| compound | symmetry | case | theory | remark | result |
|---|---|---|---|---|---|
| orthorhombic bromine(I) chloride (BrCl) | Cmcm | - | r2SCAN+rVV10 and r2SCAN | - | dimensionless Fröhlich coupling strength for electrons 7.08; Fröhlich polaron coupling constant for holes 8.85; effective LO phonon energy ħω_LO 17 meV |
| monoclinic Nb$_{7}$TaAs$_{3}$P$_{5}$ | C2 | neutral P monovacancy (site 3 of 3), 32-atom cell, from the pure elements | r2SCAN meta-GGA | - | defect formation enthalpy ΔH$_{f}$ 4.7 eV |
| orthorhombic AgKRb$_{2}$O$_{2}$ | Pnnm | - | r2SCAN+rVV10 | - | energy above hull (E$_{hull}$) 35 meV/atom; E$_{coh}$ per atom 2.94 eV per atom; crystallographic density D$_{x}$ 4.16 g/cm^3 |
| SnGe2O6 | C2/c | - | r2SCAN meta-GGA | - | distance between the nearest germanium and oxygen atoms 1.72 Å; distance between the nearest tin and oxygen atoms 1.98 Å |
| Mg2GeSe4 | Pnma | Li on Mg's site, site 4c at 0.23 0.25 0.5 | r2SCAN with HSE06 band edges | - | emission FWHM at 300 K for electron capture in charge state 0 0.37 eV |
| monoclinic Sn$_{2}$LaKO$_{6}$ | C2/m | on the lattice of KLaTi2O6 | r2SCAN meta-GGA | - | lowest zone-center optical phonon frequency (negative if imaginary) -107.1 cm-1; mean high-frequency relative permittivity 3.200; direction-averaged n(0) 1.789 |
| Bi2Sb2Te3Se3 | R3m | - | HSE06 with spin–orbit coupling | - | Seebeck coefficient S (undoped, DOS scattering, 300 K) 73 μV K⁻¹; Seebeck coefficient S (undoped, DOS scattering, 600 K) 22 μV K⁻¹; Seebeck coefficient S (undoped, DOS scattering, 900 K) -19 μV K⁻¹ |
| tetragonal Cu$_{2}$RaS$_{2}$ | I4/mmm | - | r2SCAN meta-GGA | - | conduction-band effective mass parallel to the ab plane 0.26 mₑ; electron effective mass along c 4.4 mₑ |
| Ba3ZnO4 | Pmm2 | - | HSE06 hybrid DFT | - | calculated smallest valence-to-conduction band separation at the same k-point 2.60 eV |
| tetragonal Pd$_{4}$La$_{2}$CaGe$_{3}$ | P$\bar{4}$m2 | - | r2SCAN meta-GGA | - | spectral position of the reflectivity minimum 410 nm; reflectance at the dip 39 % |
| fluorite-type CoSi2 | Fm-3m | dilute Cr solute | r2SCAN meta-GGA | it replaces Si | enthalpy of dissolution per solute atom at saturation 0.98 eV; change in volume on solute incorporation 0.4 Å³ per solute atom |
| Cu3GaAl2Se6 | C2 | - | r2SCAN meta-GGA | signs depend on the cell's orientation | r61 Pockels coefficient 1.83 pm/V; r43 Pockels coefficient -1.73 pm/V; r12 Pockels coefficient 1.72 pm/V; r32 Pockels coefficient -1.59 pm/V; r52 Pockels coefficient 0.18 pm/V; r63 Pockels coefficient 0.17 pm/V |
| cubic Pt$_{4}$CaGe$_{12}$ | Im$\bar{3}$ | - | r2SCAN meta-GGA | - | G 13.4 GPa; Young's modulus 38.5 GPa; Poisson's ratio 0.44; crystallographic density D$_{x}$ 8.66 g/cm^3; bulk modulus 113 GPa; elastic anisotropy index Aᵁ 3.8 |
| trigonal Cd$_{2}$SeS | P3m1 | 2 + 2 superlattice | HSE06 hybrid DFT | - | cell volume per atom 27 Å³ per atom |
| Na2PdO3 | C2/m | neutral Pd vacancy, 36-atom cell | BLYP | - | calculated largest E$_{g}$ near the Fermi energy 0.936 eV; calculated ε(lowest unoccupied) − ε(highest occupied) 0.000 eV |
| monoclinic PbAgCl$_{3}$ | Pm | - | r2SCAN meta-GGA | - | cell volume per atom 33 Å³ per atom |